Calculated properties

## tetragonal LiPN2 [I-42d]
r2SCAN meta-GGA results
rms atomic displacement of lithium per Cartesian direction at 0 K: 0.081 angstrom
rms atomic displacement of phosphorus per Cartesian direction at 0 K: 0.036 angstrom
rms atomic displacement of nitrogen per Cartesian direction at 0 K: 0.049 angstrom

## YCa2SbO6 [R3]
DFT (PBEsol) results
E_f: -2.75 eV/atom